Computed values

Calculations on scandium tantalate (ScTaO4) in P2_1/c, no. 14 (at 600 K) with r2SCAN yield a cubic anharmonic force as a percentage of the harmonic force at classical thermal displacements of 20, a four-phonon percentage of the total scattering rate of heat-carrying phonons of 15 and a coherences' conductivity κC as a percentage of total lattice thermal conductivity of 17.
With r2SCAN, we obtain for SrPt2Ga in R-3m, no. 166 a volume-normalized absorption cross section of a small nanosphere in water (400–700 nm) of 23 μm²/μm³ and a volume-normalized absorption cross section of a small nanosphere in water (700–1350 nm) of 4.3 μm²/μm³.
With r2SCAN+U, we obtain for CoSc2SnO6 in R3, no. 146 a shear modulus μ of 72.0 GPa, a modulus of elasticity in tension of 191 GPa, a Poisson's ratio ν of 0.32, a mass density of 5.21 g cm⁻³, a bulk modulus of 178 GPa and an elastic anisotropy index Aᵁ of 0.14.
With r2SCAN+rVV10 shifted to the HSE06 gap, we obtain for LaSe2I2 in P-1, no. 2 a calculated E_onset − Eg of 0.04 eV, a threshold energy for direct absorption of 10 per micrometer of 2.44 eV, a coefficient of direct absorption for 589 nm light of 3.2 per μm and an ideal solar conversion efficiency of a 0.5 micron thick PV cell without phonon-assisted absorption of 20.7 %.